According to r2SCAN+rVV10, PtIrI6Br [P312] has a formation energy of -0.14 eV per atom.
At the r2SCAN+U level, Na2BaU2O7 [I4/mmm] shows a formation energy of -3.15 eV per atom.